NbMo2N3 in P-3m1 was studied in PBEsol, where its unit cell volume equals 120.6 Å³, its number of atoms in the cell equals 12 and its volume per atom equals 10.05 Å³.
BaMg2GaO4F in I4/mcm was studied in HSE06, where its unit cell volume equals 424.8 Å³ and its number of atoms in the cell equals 36.
AuCu2 in P-3m1 was studied in PET-OMAD-S (machine-learned potential), where its cell volume (Z = 1) equals 40.78 Å³.
BiSb3S6 in R3m was studied in LDA, where its cell volume (hexagonal axes, 30 atoms) equals 694.5 Å³.
B20 RuGe was studied in LDA, where its cell volume V (8 atoms) equals 110.2 Å³.
Within vdW-DF-cx, Al3PAs2 in I-4m2 is found to have a unit cell volume of 271.5 Å³ and a number of atoms in the cell of 12.
Within rigid-ion Morse (force field), hexagonal Gd2O3 in P-3m1 is found to have a unit-cell volume (5 atoms) of 74.34 Å³.
Within r2SCAN, Ta2FePt9 in P4/mmm is found to have a volume of the unit cell of 184.4 Å³ and a number of atoms in the cell of 12.
Within r²SCAN+rVV10, CuSbSe in Pnma is found to have a unit cell volume (Z = 4) of 292.8 Å³.
Cu2ZnSnSeS3 in P1 was studied in PBEsol, where its unit cell volume (Z = 1) equals 162.0 Å³.
KTlMg2F6 in P4/mmm was studied in r2SCAN, where its cell volume V equals 131.0 Å³, its number of formula units Z equals 1 and its volume per atom equals 13.10 Å³.
Within r2SCAN, Ta6NbAl in Cmmm is found to have a volume of the unit cell (Z = 2) of 282.9 Å³.
Ag2CuGeTe4 in I-42m was studied in LDA, where its conventional cell volume equals 450.7 Å³ and its number of atoms in the cell equals 16.
Within HSE06+D3(BJ), P2SSe2 in C2/m is found to have a unit-cell volume of 402.1 Å³ and a number of atoms in the cell of 20.
GaTaO4 in Cmmm was studied in LDA, where its volume of the unit cell equals 128.1 Å³ and its number of formula units Z equals 2.
Within r2SCAN, hexagonal-diamond Ge in P63/mmc is found to have a unit-cell volume of 91.28 Å³, a number of atoms in the cell of 4 and a volume per atom of 22.82 Å³.
Within MACE-MPA-0 (machine-learned potential), CdAg2TiS4 in I-4 is found to have a unit cell volume of 388.3 Å³ and a number of atoms in the cell of 16.
Within PBE+D3, Li2ZnSi2O6 in P2 is found to have a unit cell volume of 141.3 Å³, a number of atoms in the cell of 11 and a volume per atom of 12.85 Å³.
Within r2SCAN, Mg2ZnS3 in Imm2 is found to have a cell volume V (12 atoms) of 258.7 Å³ and a volume per atom of 21.56 Å³.
Within r2SCAN, HfTiRuFe in P4mm is found to have a unit cell volume of 59.34 Å³, a number of formula units Z of 1 and a volume per atom of 14.83 Å³.
uranium trialuminide (UAl3) in Pm-3m was studied in B3LYP, where its unit-cell volume (Z = 1) equals 82.24 Å³.
FrCsPtH2 in P4/nmm was studied in PBEsol, where its conventional cell volume equals 254.2 Å³ and its number of formula units Z equals 2.
Within PET-OMat-S (machine-learned potential), CaTaIr2Al in I-4m2 is found to have a conventional cell volume of 195.3 Å³ and a number of formula units Z of 2.
La4In2O in I4/mmm was studied in r²SCAN+D3(BJ), where its volume of the conventional unit cell (14 atoms) equals 417.2 Å³ and its volume per atom equals 29.80 Å³.
Within r²SCAN+D4, boron nitride (BN) in Fmm2 is found to have a volume of the unit cell of 72.00 Å³ and a number of atoms in the cell of 8.
Pb2YTaF12 in C222 was studied in PET-MAD-S 1.6 (machine-learned potential), where its cell volume V equals 464.3 Å³ and its number of formula units Z equals 2.
LaY3Cu4S4Te4 in P1 was studied in HSE06, where its conventional cell volume equals 354.5 Å³, its number of atoms in the cell equals 16 and its volume per atom equals 22.15 Å³.
thallium lead triiodide (TlPbI3) in Cmcm was studied in r2SCAN, where its cell volume V equals 844.8 Å³ and its number of formula units Z equals 4.
caesium hexafluorophosphate (CsPF6) in R-3m was studied in r²SCAN0, where its unit cell volume (hexagonal axes, Z = 3) equals 402.7 Å³ and its volume per atom equals 16.78 Å³.
ScZnGa2 in R-3m was studied in MS-PBEl, where its cell volume (hexagonal axes, 12 atoms) equals 214.6 Å³ and its volume per atom equals 17.88 Å³.
Within r2SCAN, Zn2NCl in I-42d is found to have a unit cell volume (16 atoms) of 262.6 Å³.
Within LDA, InYO2 in P63/mmc is found to have a unit cell volume (Z = 2) of 129.6 Å³.